Al-Zn-Si-O glass (cation ratio Al:Zn:Si = 57:37:6) was studied in r2SCAN+rVV10 (remark: a learned potential made the glass), where its vibrational entropy at 300 K equals 2.01 k_B per atom and its zero-point energy equals 81.5 meV/atom.
Within DFT-r2SCAN, Sc₃RuAu₂ [P4/mmm, no. 123] is found to have an energy above hull of 5 meV/atom, a cohesive energy of 5.02 eV/atom, a states at Fermi level of 0.56 per eV per atom, an unenhanced Sommerfeld coefficient of 7.92 mJ/(mol K²), a density of 9.53 g/cm³ and a formation energy with spin-orbit coupling of -0.837 eV/atom.
Within DFT-r2SCAN, Ti₃Si₄ [Cmcm, no. 63] is found to have an energy above hull of 105 meV/atom, a cohesive energy of 5.26 eV/atom, a states at Fermi level of 0.48 per eV per atom, an unenhanced Sommerfeld coefficient of 7.91 mJ/(mol K²) and a density of 4.15 g/cm³.
Y₂P [P3̄m1, no. 164] was studied in r2SCAN+rVV10, where its energy above hull equals 66 meV/atom, its cohesive energy equals 5.27 eV/atom, its states at Fermi level equals 0.63 per eV per atom, its unenhanced Sommerfeld coefficient equals 4.41 mJ/(mol K²) and its density equals 4.15 g/cm³.
Within harmonic phonons in HSE06 (as a correction to r2SCAN's, with PBEsol+U's Born charges), MgFeO(BO₃) [Pnma, no. 62] is found to have a vibrational entropy at 298 K by HSE06 of 100.8 J/(mol K), a harmonic heat capacity at 298 K by HSE06 of 114.8 J/(mol K), a ratio of the lowest phonon gap's upper edge to its lower (1 if there is no gap) by HSE06 of 1.02, a highest phonon at Γ without the LO shift by HSE06 of 1435 cm⁻¹, a most imaginary phonon (negative, or 0 if there is none) by HSE06 of 0 cm⁻¹ and a lowest optical phonon at Γ (negative if imaginary) by HSE06 of 97 cm⁻¹.
Ba₂Au [C2/m, no. 12] was studied in r2SCAN+rVV10, where its energy above hull equals 5 meV/atom, its cohesive energy equals 3.28 eV/atom, its states at Fermi level equals 0.99 per eV per atom, its unenhanced Sommerfeld coefficient equals 6.96 mJ/(mol K²), its density equals 6.06 g/cm³ and its formation energy with spin-orbit coupling equals -0.522 eV/atom.
La₃Pd₄Al₄ [I4̄3m, no. 217] was studied in DFT-r2SCAN, where its energy above hull equals 89 meV/atom, its cohesive energy equals 4.66 eV/atom, its states at Fermi level equals 1.08 per eV per atom, its unenhanced Sommerfeld coefficient equals 28.0 mJ/(mol K²) and its density equals 6.59 g/cm³.
Within DFT-r2SCAN, Sr₆MgRu₂O₁₂ [C2/m, no. 12] is found to have an isochoric heat capacity (50 K) of 82 J/(mol K), an isochoric heat capacity (100 K) of 208 J/(mol K), an isochoric heat capacity (200 K) of 359 J/(mol K), an isochoric heat capacity (298 K) of 428 J/(mol K), an isochoric heat capacity (600 K) of 494 J/(mol K) and an isochoric heat capacity (1000 K) of 512 J/(mol K).
Li₆Sr₃Ta₂O₁₁ [Pmma, no. 51] was studied in DFT-r2SCAN, where its vibrational entropy (50 K) equals 24 J/(mol K), its vibrational entropy (100 K) equals 97 J/(mol K), its vibrational entropy (200 K) equals 268 J/(mol K), its vibrational entropy (298 K) equals 420 J/(mol K), its vibrational entropy (600 K) equals 750 J/(mol K) and its vibrational entropy (1000 K) equals 1019 J/(mol K).
PtAlSi [F4̄3m, no. 216] was studied in DFT-r2SCAN, where its energy above hull equals 0.0 meV/atom, its cohesive energy equals 5.44 eV/atom, its states at Fermi level equals 0.30 per eV per atom, its unenhanced Sommerfeld coefficient equals 2.13 mJ/(mol K²), its density equals 8.52 g/cm³ and its formation energy with spin-orbit coupling equals -0.798 eV/atom.
Within r2SCAN+rVV10, AgIn2AsTe2 [I-4m2] is found to have a vibrational entropy (50 K) of 61.2 J/(mol K), a vibrational entropy (100 K) of 126.6 J/(mol K), a vibrational entropy (200 K) of 216.0 J/(mol K), a vibrational entropy (298 K) of 273.0 J/(mol K), a vibrational entropy (600 K) of 375.6 J/(mol K) and a vibrational entropy (1000 K) of 451.8 J/(mol K).
Within PBEsol+DMFT, CaRh₃Ga₂ [P6/mmm, no. 191] is found to have an electronic heat capacity coefficient γ of 7.956 mJ/(mol K²).
IrCo₃Ag [R3m, no. 160] was studied in PBEsol+DMFT, where its electronic heat capacity coefficient γ equals 63.50 mJ/(mol K²).
SrIn₈ [I4/mmm, no. 139] was studied in DFT-r2SCAN, where its energy above hull equals 54 meV/atom, its cohesive energy equals 2.51 eV/atom, its states at Fermi level equals 0.45 per eV per atom, its unenhanced Sommerfeld coefficient equals 9.63 mJ/(mol K²) and its density equals 6.77 g/cm³.
Lu₂MgS₄ thiospinel was studied in DFT-r2SCAN, where its vibrational entropy (50 K) equals 23.1 J/(mol K), its vibrational entropy (100 K) equals 67.9 J/(mol K), its vibrational entropy (200 K) equals 151.2 J/(mol K), its vibrational entropy (298 K) equals 212.1 J/(mol K), its vibrational entropy (600 K) equals 328.3 J/(mol K) and its vibrational entropy (1000 K) equals 415.8 J/(mol K).
Within DFT-r2SCAN, Sc₃Pd₂Au₂ [C2/m, no. 12] is found to have an energy above hull of 93 meV/atom, a cohesive energy of 4.68 eV/atom, a states at Fermi level of 0.66 per eV per atom, an unenhanced Sommerfeld coefficient of 10.92 mJ/(mol K²), a density of 9.74 g/cm³ and a formation energy with spin-orbit coupling of -0.818 eV/atom.
CaRuRhC₂ [I4̄m2, no. 119] was studied in DFT-r2SCAN, where its energy above hull equals 276 meV/atom, its cohesive energy equals 5.74 eV/atom, its states at Fermi level equals 0.34 per eV per atom, its unenhanced Sommerfeld coefficient equals 4.00 mJ/(mol K²) and its density equals 6.34 g/cm³.
Within DFT-r2SCAN, Sr₂Ni₂Ge₂N [C2/m, no. 12] is found to have an energy above hull of 48 meV/atom, a cohesive energy of 4.21 eV/atom, a states at Fermi level of 0.45 per eV per atom, an unenhanced Sommerfeld coefficient of 7.49 mJ/(mol K²) and a density of 5.58 g/cm³.
Ta2FeCu [P4/mmm] (on the lattice of Hf2FeCu) was studied in PBEsol+DMFT, where its electronic heat capacity coefficient γ equals 22.048 mJ/(mol K²).
ScZn2Ge [P4/mmm] was studied in r2SCAN, harmonic, where its vibrational entropy at 298 K by r2SCAN equals 140.4 J/(mol K), its highest phonon at Γ without the LO shift by r2SCAN equals 276 cm⁻¹, its most imaginary phonon (negative, or 0 if there is none) by r2SCAN equals 0 cm⁻¹, its lowest optical phonon at Γ (negative if imaginary) by r2SCAN equals 106 cm⁻¹, its mean phonon frequency by r2SCAN equals 155 cm⁻¹ and its zero-point energy by r2SCAN equals 28.8 meV per atom.
Within PET-OMAD-S (machine-learned potential), CrB-type SrSi [Cmcm] is found to have a mean linear thermal expansion coefficient at 300 K of 16.63 10⁻⁶/K, a mean Grüneisen parameter at 300 K of 1.461, a heat capacity at constant pressure at 300 K of 47.90 J/(mol K) and an entropy at 298.15 K of 68.10 J/(mol K).
BaEu₂CoO₅ [Immm, no. 71] was studied in r2SCAN+U, where its energy above hull equals 0.0 meV/atom, its states at Fermi level equals 0.44 per eV per atom, its unenhanced Sommerfeld coefficient equals 9.45 mJ/(mol K²) and its density equals 7.46 g/cm³.
orthorhombic yttrium nickelate perovskite (YNiO3) was studied in PBEsol+DMFT, where its electronic heat capacity coefficient γ equals 13.420 mJ/(mol K²).
Na₂Zn₂O₃ [P4₃2₁2, no. 96] was studied in DFT-r2SCAN, where its vibrational entropy (50 K) equals 11.2 J/(mol K), its vibrational entropy (100 K) equals 45.5 J/(mol K), its vibrational entropy (200 K) equals 114.8 J/(mol K), its vibrational entropy (298 K) equals 170.1 J/(mol K), its vibrational entropy (600 K) equals 280.7 J/(mol K) and its vibrational entropy (1000 K) equals 367.5 J/(mol K).